{"compound": "orthorhombic Nb₃AlCN₃", "space_group": "Pmm2", "method": "MACE-MPA-0 (machine-learned potential)", "conventional cell volume [Å³]": 85.59, "number of atoms in the cell": 8}
{"compound": "Ba6SbB3S12", "space_group": "P21/c", "method": "DFT (r2SCAN)", "unit cell volume [Å³]": 2293, "number of formula units Z": 4}
{"compound": "orthorhombic Pt₁₀AuAlP₂", "space_group": "Pmmm", "method": "PET-MAD-S 1.6 (machine-learned potential)", "cell volume V [Å³]": 214.5, "number of formula units Z": 1}
{"compound": "tetragonal NaCd₂AlS₄", "space_group": "I-42m", "method": "DFT (r2SCAN)", "unit cell volume (16 atoms) [Å³]": 384.3}
{"compound": "orthorhombic ZrSSe", "space_group": "Pmn2₁", "method": "vdW-DF3-opt2", "conventional cell volume (Z = 4) [Å³]": 289.8, "volume per atom [Å³]": 24.15}
{"compound": "orthorhombic Li₂IrH₃", "space_group": "Immm", "method": "DFT (PBEsol)", "cell volume V (12 atoms) [Å³]": 93.48}
{"compound": "pyrite-type ZnS₂", "method": "DFT (PBE)", "volume of the unit cell (Z = 4) [Å³]": 216.1, "volume per atom [Å³]": 18.01}
{"compound": "Ba2TiMnSb4", "space_group": "I-4m2", "method": "MACE-MPA-0 (machine-learned potential)", "unit cell volume (Z = 2) [Å³]": 496.8}
{"compound": "hexagonal La₂SSe₂", "space_group": "P-6m2", "method": "DFT (r2SCAN)", "conventional cell volume (5 atoms) [Å³]": 174.6}
{"compound": "antiperovskite Ti₃InN", "method": "SevenNet-l3i5 (machine-learned potential)", "volume of the conventional unit cell (5 atoms) [Å³]": 74.21, "volume per atom [Å³]": 14.84}
{"compound": "tetragonal TiAu₃", "space_group": "I4/mmm", "method": "rMS-RPBEl", "volume of the unit cell (Z = 2) [Å³]": 134.0, "volume per atom [Å³]": 16.75}
{"compound": "tetragonal NaSrPd₄Si₄", "space_group": "P4/mmm", "method": "revTPSS", "cell volume V [Å³]": 174.5, "number of atoms in the cell": 10}
{"compound": "cubic BaSiCl₆", "space_group": "Fm-3m", "method": "MS-PBEl", "volume of the conventional unit cell [Å³]": 1197, "number of formula units Z": 4}
{"compound": "tetragonal AgCu₂Al", "space_group": "P4/mmm", "method": "vdW-DF3-opt1", "cell volume [Å³]": 54.15, "number of formula units Z": 1, "volume per atom [Å³]": 13.54}
{"compound": "tetragonal BaAuPb₃", "space_group": "I4mm", "method": "DFT (r2SCAN)", "unit cell volume (Z = 2) [Å³]": 318.3}
{"compound": "monoclinic CdHg₅Te₆", "space_group": "C2", "method": "DFT (LDA)", "volume of the unit cell (Z = 2) [Å³]": 687.8}